First-principles data

Crystal; Functional; Remark; Result; lab value
Mg3P2(110) [Ia-3]/Bi2O2Se(103) [I4/mmm]; r²SCAN+rVV10 with HSE06 band edges; -; valence offset (film less substrate) -0.07 eV; -
SnO2(100) [P42/mnm]/PdS(101) [P42/m]; r²SCAN+rVV10 with HSE06 band edges; -; "valence offset (film less substrate) -1.93 eV; conduction offset (film less substrate) 0.0428 eV"; -
Ba3W2O9(11-23) [R-3c]/ZnS(110) [F-43m]; r²SCAN+rVV10 with HSE06 band edges; -; "valence offset (film less substrate) -2.14 eV; conduction offset (film less substrate) -0.62 eV"; -
ZnSnAs2(101) [I-42d]/PdF4(110) [Fdd2]; r²SCAN+rVV10 with HSE06 band edges; -; "valence offset (film less substrate) 2.02 eV; conduction offset (film less substrate) -0.29 eV"; -
CdSnP2(100) [I-42d]/InP(100) [F-43m], coincidence cell 2; r²SCAN+rVV10 with HSE06 band edges; not checked against measurements; "valence offset (film less substrate) 0.06 eV; conduction offset (film less substrate) -0.12 eV"; -
Zn2SnO4(100) [Imma] [spinel (110)]/CdZnTe2(100) [P-4m2] [zincblende (110)]; r²SCAN+rVV10 with HSE06 band edges; -; "valence offset (film less substrate) -2.17 eV; conduction offset (film less substrate) -0.88 eV"; -
P-3m1 HfS2(0001) on Fm-3m SrS(100); r²SCAN+rVV10 with HSE06 band edges; -; "valence offset (film less substrate) -0.944 eV; conduction offset (film less substrate) -2.51 eV"; -
SiO2(100) [P41212]/GaP(110) [F-43m]; r²SCAN+rVV10 with HSE06 band edges; -; "valence offset (film less substrate) -3.02 eV; conduction offset (film less substrate) 2.32 eV"; -
Ima2 Ca2Ga2O5(010) on Pbcn CaNb2O6(010); r²SCAN+rVV10 with HSE06 band edges; -; "valence offset (film less substrate) 1.19 eV; conduction offset (film less substrate) -0.09 eV"; -
CaSO4(100) [Cmcm]/CdCN2(11-20) [R-3m]; r²SCAN+rVV10 with HSE06 band edges; -; "valence offset (film less substrate) -2.58 eV; conduction offset (film less substrate) 2.04 eV"; -
TiO2(100) [P42/mnm]/IrF3(11-20) [R-3c]; r²SCAN+rVV10 with HSE06 band edges; -; "valence offset (film less substrate) -1.31 eV; conduction offset (film less substrate) -1.16 eV"; -
SiC(111)B [F-43m]/AlN(0001)A [P63mc]; r²SCAN+rVV10 with dielectric-dependent hybrid r²SCAN band edges; this method missed its lab check; "valence offset (film less substrate) 1.48 eV; conduction offset (film less substrate) -2.62 eV"; "the interface of AlN with SiC: valence band offset = 1.4 eV (in size, (0001) face); the interface of AlN with SiC (4H): conduction band offset = 1.7 eV (AlN's edge is the higher)"
I-42d AgGaSe2(103) on I-42d AgInSe2(103); r²SCAN+rVV10 with HSE06 band edges; not checked against measurements; "valence offset (film less substrate) 0.00 eV; conduction offset (film less substrate) 0.50 eV"; -
ScF3(100) [Pm-3m]/Cu2HgGeS4(001) [I-42m]; r²SCAN+rVV10 with HSE06 band edges; -; "valence offset (film less substrate) -6.45 eV; conduction offset (film less substrate) 1.26 eV"; -
AlGaAs2(001) [P-4m2] [zincblende (100)]/GaAs(100) [F-43m], coincidence cell 2; r²SCAN+rVV10 with HSE06 band edges; not checked against measurements; "valence offset (film less substrate) -0.27 eV; conduction offset (film less substrate) 0.17 eV"; the interface of GaAs with Ga0.5Al0.5As: valence band offset = 210 meV, or 0.21 eV (in size, deduced from two-dimensional hole gas at modulation-doped heterojunction)
ZnTe(110) [F-43m]/SiO2(100) [P41212]; r²SCAN+rVV10 with HSE06 band edges; -; "valence offset (film less substrate) 3.06 eV; conduction offset (film less substrate) -2.46 eV"; -